First-principles data

Task: estimate the DFT-r2SCAN result for CSnTi2 MAX phase (space group P63/mmc).
Answer: volume of the conventional unit cell 119.3 Å³ and number of atoms in the cell 8